Q: What does r2SCAN give for LaMg8Al4 (space group I4/mmm)?
A: The unit-cell volume (Z = 2) is 558.5 Å³.

Q: What does r2SCAN give for MgInAlO4 (space group P4122)?
A: The unit cell volume (28 atoms) is 302.7 Å³.

Task: estimate the r2SCAN+U+rVV10 result for CuTcO4 (space group Cmcm).
Answer: unit-cell volume (24 atoms) 309.6 Å³ and volume per atom 12.90 Å³

Q: What does r2SCAN give for SrMg4Sn3 (space group P4/mmm)?
A: The cell volume is 217.9 Å³, the number of formula units Z is 1 and the volume per atom is 27.24 Å³.

Task: estimate the PBEsol result for Mg3S2Se (space group I-4m2).
Answer: unit cell volume 284.2 Å³ and number of formula units Z 2

Q: What does r2SCAN+D4 give for ThRh3 (space group Pm-3m)?
A: The cell volume (Z = 1) is 68.32 Å³.

Task: estimate the r2SCAN+rVV10 result for osmium trichloride (space group R-3m).
Answer: unit cell volume (hexagonal axes) 1764 Å³, number of formula units Z 18 and volume per atom 24.50 Å³

Task: estimate the PET-OMat-S (machine-learned potential) result for HgZnS2 (space group P63mc).
Answer: volume of the unit cell 187.4 Å³ and number of formula units Z 2